Sr2MnSbO6 in I4/m, at 300 K / r2SCAN+U / lattice contribution to the thermal conductivity: 4.4 W/(m·K) / isotopically pure lattice thermal conductivity: 4.4 W/(m·K) / lattice contribution to the thermal conductivity with 100 nm grains: 3.3 W/(m·K) / lattice thermal diffusivity: 1.7 mm²/s / C_V/V: 2.66 MJ/(m³ K) / heat-capacity-weighted phonon–phonon linewidth in per cent of frequency: 3.0
Sr3DyRhO6 in #167 / r2SCAN meta-GGA / electron polaron coupling constant α: 5.50 / average LO phonon energy: 52 meV
Cu2ZnI2Cl2 in #35 / DFT-LDA / polycrystalline shear wave velocity: 1.687 km s⁻¹ / θ_D from elastic constants: 194.5 K / Cu2ZnI4–Cu2ZnCl4 mixing energy (P-42m endmembers as reference): 20.15 meV atom⁻¹
TbMn2Si2 in #139 / r2SCAN meta-GGA / intraband plasma frequency: 2.27 eV / v_F,rms: 2.30 ×10⁵ m/s / electrical resistivity times electron MFP: 24.2 ×10⁻¹⁶ Ω m² / plasma frequency along the direction where it is lowest: 1.86 eV / maximum plasma frequency: 2.45 eV / product of bulk resistivity and mean free path (ρ_0λ) along the optimal axis: 21.1 ×10⁻¹⁶ Ω m²